| compound | symmetry | theory | result |
|---|---|---|---|
| Co13Cu3 | Amm2, orthorhombic | r2SCAN meta-GGA | G 74 GPa; tensile modulus 197 GPa |
| Sc5PS5 | C2/m, monoclinic | r2SCAN meta-GGA | G 61.4 GPa; tensile modulus 150 GPa; ν 0.22; ρ 3.25 g/cm^3; bulk modulus of elasticity 88.8 GPa; universal anisotropy factor AU 0.41 |
| MgGaTe3 | P21/m | r2SCAN+rVV10 | G 13.4 GPa; tensile modulus 34.9 GPa; ν 0.30; ρ 5.01 g/cm^3; bulk modulus of elasticity 27.8 GPa; universal anisotropy factor AU 0.78 |
| Ag3Cu3P2S8 | P1, triclinic | r2SCAN meta-GGA | G 23 GPa; tensile modulus 61 GPa |
| Ti3As | P42/n, tetragonal | r2SCAN meta-GGA | G 73.8 GPa; tensile modulus 188 GPa; ν 0.27; ρ 5.53 g/cm^3; bulk modulus of elasticity 139 GPa; universal anisotropy factor AU 0.01 |
| LaRu2Al10 | Cmcm, orthorhombic | r2SCAN meta-GGA | G 79.9 GPa; tensile modulus 196 GPa; ν 0.23; ρ 4.72 g/cm^3; bulk modulus of elasticity 119 GPa; universal anisotropy factor AU 0.12 |
| Sc2ZrBC3 | P4/mmm | DFT (PBEsol) | G 89 GPa; tensile modulus 230 GPa |
| Ba2AsTe4 | P21/m, monoclinic | r2SCAN+rVV10 | G 13.4 GPa; tensile modulus 34.5 GPa; ν 0.29; ρ 5.66 g/cm^3; bulk modulus of elasticity 27.4 GPa |